DFT results

Compound; Space group; Functional; Result
InNbO4 (indium niobate); Cmcm; r²SCAN; "me*[001] 0.42 m₀; me*[010] 0.91 m₀; electron effective mass along [100] 3.6 m₀"
BeCl2·4H2O; P21/c; r2SCAN+rVV10; "electron effective mass along a direction 2° from [101] 0.46 m₀; effective mass of electrons in the plane perpendicular to that direction 0.48 m₀"
LaTi3O7; P2_1/m; r2SCAN+U; "me*[010] 1.8 m₀; me* (6° from c*) 12 m₀; me* (6° from [100]) 25 m₀"
CeScI6; P-31m; r2SCAN+rVV10; "me* in the ab plane 11 m₀; me*[001] 9.1 m₀"
Tl4ScPu3S8; R-3m; r2SCAN+rVV10; me* in the ab plane 6.5 m₀
CsSr2PaS5; Immm; r2SCAN+rVV10; "electron effective mass along [100] 1.9 m₀; me*[001] 17 m₀; me*[010] 31 m₀"
ordered RbHg0.5Cd0.5Br3; C2/m; r2SCAN+rVV10; "effective electron mass at 11° to the a* axis 0.36 m₀; me*[010] 0.37 m₀; electron mass 11° off the c-axis 0.39 m₀"
Pb2TiO(AsO4)2; P21/c; r²SCAN; "electron mass 2° off the c-axis 1.3 m₀; me*[010] 8.8 m₀; effective electron mass at 2° to the a* axis 12 m₀"
Mg2AlCr3S8; R-3m; r²SCAN; "me* in the ab plane 0.93 m₀; me*[001] 13 m₀"
skutterudite Sn3Ir2Te3; R-3; r2SCAN+rVV10; "me* in the ab plane 0.37 m₀; me*[001] 0.30 m₀"
Rb2MoO3(SeO3); Pnma; r²SCAN; "electron effective mass along [100] 1.5 m₀; me*[010] 6.6 m₀; me*[001] 8.5 m₀"
SrMgB12; P4/mmm; r²SCAN; "me* in the ab plane 0.26 m₀; me*[001] 0.35 m₀"